Computed values

Compound  Symmetry  Theory  Result
Cu2 Ge4 Se7 Si1  #44  r²SCAN  volume of the unit cell 647.1 Å³; number of atoms in the cell 28
Al3 N6 Sc2 Y1  #156  PET-OMAD-S (machine-learned potential)  unit cell volume (12 atoms) 122.6 Å³; volume per atom 10.21 Å³
Mo1 Nb1  #221  r²SCAN  unit cell volume (2 atoms) 33.36 Å³
La5 Ni2 Zn1  #140  r²SCAN  conventional cell volume 863.7 Å³; number of atoms in the cell 32; volume per atom 26.99 Å³
Ag1 Br3 K1  #62  r²SCAN  conventional cell volume (20 atoms) 610.4 Å³
Bi4 Cl4 O1 S1 Se2  #8  r2SCAN+D3(BJ)  volume of the conventional unit cell (24 atoms) 650.4 Å³; volume per atom 27.10 Å³
Cs2 Ge4 Mg1  #44  HSE06  unit cell volume (Z = 2) 585.9 Å³; volume per atom 41.85 Å³
Ta3O4N  P-1  r²SCAN  conventional cell volume 966.4 Å³; number of atoms in the cell 80; volume per atom 12.08 Å³
As2 F2 O6 Ti1  #147  HSE06+D3(BJ)  unit-cell volume (Z = 1) 152.4 Å³
Br1 Cr1 Te1  #59  r2SCAN+rVV10  unit-cell volume 158.4 Å³; number of formula units Z 2
Ag1 Au2 Pd4  #12  PBEsol  unit cell volume 433.4 Å³; number of formula units Z 4; volume per atom 15.48 Å³
Ba1 O1 Pb1 S1  #160  RPBE  cell volume V (hexagonal axes, Z = 3) 312.3 Å³
CaFeSi2O6 hedenbergite  -  LAK  unit cell volume (Z = 4) 454.8 Å³
Br3 Cl3 Cs2 Sn2  #99  PBEsol  cell volume V 363.2 Å³; number of atoms in the cell 10
Be5 Cu1 Zr3  #189  r²SCAN  conventional cell volume 125.8 Å³; number of atoms in the cell 9
KAg2SbS3  P-1  r²SCAN  conventional cell volume (28 atoms) 702.2 Å³